DFT results

ordered Cd₀.₅Zn₀.₅Te (space group P-4m2) | r²SCAN+rVV10 | incompressibility at 300 K 46 GPa | heat capacity Cp at 300 K 48.6 J/(mol K) | specific heat capacity at 300 K 0.225 J/g·K
CrNiO₄ (space group Cmcm) | r²SCAN+U | incompressibility at 300 K 76 GPa | heat capacity Cp at 300 K 108.0 J/(mol K) | specific heat capacity at 300 K 0.620 J/g·K